{"compound": "pyrite-type CdS2", "method": "r²SCAN", "cell volume (Z = 4) [Å³]": 255.6}
{"compound": "BaK3Se2I", "space_group": "No. 123", "method": "PET-OMat-S (machine-learned potential)", "cell volume (Z = 1) [Å³]": 310.2}
{"compound": "SnFeSr2O6", "space_group": "No. 123", "method": "r²SCAN+U", "unit-cell volume [Å³]": 124.6, "number of atoms in the cell": 10, "volume per atom [Å³]": 12.46}
{"compound": "In2Al3Sb5", "space_group": "R3m", "method": "PET-OMat-S (machine-learned potential)", "unit cell volume (hexagonal axes) [Å³]": 979.4, "number of formula units Z": 3}
{"compound": "TlGeSbO6", "space_group": "P-31c", "method": "r²SCAN", "unit cell volume (18 atoms) [Å³]": 214.4}
{"compound": "IrCsSe2", "space_group": "No. 160", "method": "r²SCAN", "cell volume V (hexagonal axes, Z = 3) [Å³]": 308.4}
{"compound": "B2 AlPd", "space_group": "No. 221", "method": "r²SCAN+D3", "conventional cell volume [Å³]": 27.94, "number of formula units Z": 1}
{"compound": "ZrHf3S7Se", "space_group": "No. 156", "method": "PET-OMat-S+D3(BJ) (machine-learned potential)", "unit-cell volume [Å³]": 263.0, "number of formula units Z": 1}
{"compound": "Cd4SSe2Te", "space_group": "No. 123", "method": "r²SCAN", "volume of the conventional unit cell [Å³]": 190.3, "number of formula units Z": 1}
{"compound": "In6Co4Mg", "space_group": "No. 121", "method": "r²SCAN", "unit-cell volume [Å³]": 428.1, "number of atoms in the cell": 22, "volume per atom [Å³]": 19.46}
{"compound": "SnAl2MgAs4", "space_group": "No. 121", "method": "PET-MAD-S 1.6 (machine-learned potential)", "conventional cell volume (16 atoms) [Å³]": 403.5}
{"compound": "CdCs2Ge3S8", "space_group": "No. 19", "method": "optB86b-vdW", "unit cell volume [Å³]": 1562, "number of atoms in the cell": 56}
{"compound": "alpha-Zr5Si4", "method": "r²SCAN", "cell volume (Z = 4) [Å³]": 666.0}
{"compound": "Pb2GaFe3", "space_group": "No. 191", "method": "MACE-MPA-0 (machine-learned potential)", "cell volume V (6 atoms) [Å³]": 113.2}
{"compound": "Ni3MgNa2O8", "space_group": "No. 12", "method": "r²SCAN+U", "unit cell volume (28 atoms) [Å³]": 304.9, "volume per atom [Å³]": 10.89}
{"compound": "OsBaGeO6", "space_group": "No. 163", "method": "r²SCAN", "unit cell volume (18 atoms) [Å³]": 260.6}
{"compound": "Al4GaAs2P3", "space_group": "No. 119", "method": "PET-OMAD-S (machine-learned potential)", "unit-cell volume [Å³]": 427.1, "number of formula units Z": 2}
{"compound": "YRh2B2C", "space_group": "I4/mmm", "method": "GGA-PBEsol", "volume of the unit cell [Å³]": 144.5, "number of formula units Z": 2}
{"compound": "Al4YIn", "space_group": "No. 164", "method": "PET-OMat-S (machine-learned potential)", "cell volume V (12 atoms) [Å³]": 243.9, "volume per atom [Å³]": 20.32}
{"compound": "Ti3HfO8", "space_group": "No. 121", "method": "r²SCAN", "cell volume [Å³]": 243.8, "number of formula units Z": 2}
{"compound": "SiS2", "space_group": "No. 160", "method": "rev-vdW-DF2", "volume of the conventional unit cell (hexagonal axes, 9 atoms) [Å³]": 160.6, "volume per atom [Å³]": 17.84}
{"compound": "ZnPd6Hf", "space_group": "No. 123", "method": "GGA-PBEsol", "unit cell volume (8 atoms) [Å³]": 119.0}
{"compound": "half-Heusler NiTiSi", "method": "MACE-MPA-0 (machine-learned potential)", "cell volume [Å³]": 173.3, "number of formula units Z": 4}
{"compound": "Zn2Rh", "space_group": "No. 123", "method": "r²SCAN", "volume of the unit cell (3 atoms) [Å³]": 49.20}